We ran hybrid DFT (HSE06) on RbCu2TaS4 (space group Pma2) and found that its computed band gap is 3.1 eV.

We ran DFT (r2SCAN) on rhombohedral ordered Ga₀.₅Al₀.₅N (space group R-3m, No. 166) and found that its volume is 9 Å³ per atom.